rhombohedral SnSi3 [R3m, no. 160] by DFT-PBEsol → unit cell volume (hexagonal axes) 559.8 Å³, number of formula units Z 6, volume per atom 23.32 Å³
orthorhombic Fe2Tm3Si3 [Cmcm, no. 63] by DFT-PBE → conventional cell volume (32 atoms) 563.2 Å³
Li2MnO2 [Immm] by r2SCAN+rVV10 → cell volume 96.70 Å³, number of atoms in the cell 10
tetragonal MgCaF4 [P4/mmm, no. 123] by DFT-PBEsol → cell volume 69.97 Å³, number of atoms in the cell 6
trigonal SnPbLi2S5 [P3m1, no. 156] by rev-vdW-DF2 → conventional cell volume (9 atoms) 185.6 Å³, volume per atom 20.62 Å³
tetragonal AgGeSeF [P4/nmm, no. 129] by DFT-r2SCAN → conventional cell volume (8 atoms) 140.6 Å³, volume per atom 17.58 Å³
hexagonal CuCoSb3 [P63mc, no. 186] by MACE-MPA-0 (machine-learned potential) → unit-cell volume 206.5 Å³, number of atoms in the cell 10
L12 Co3Ta [Pm-3m, no. 221] by DFT-r2SCAN → unit cell volume 46.66 Å³, number of atoms in the cell 4
cubic Sc4CF6 [P-43m, no. 215] by DFT-r2SCAN → cell volume (11 atoms) 142.1 Å³
tetragonal Ru2TaTi [P4/mmm, no. 123] by DFT (LDA) → volume of the unit cell 57.98 Å³, number of atoms in the cell 4
PbO [Fm-3m] by WC → cell volume (Z = 4) 141.1 Å³, volume per atom 17.64 Å³
orthorhombic CaAl2Si2O7(OH)2·H2O [Cmcm, no. 63] by optB86b-vdW → volume of the unit cell (Z = 4) 681.7 Å³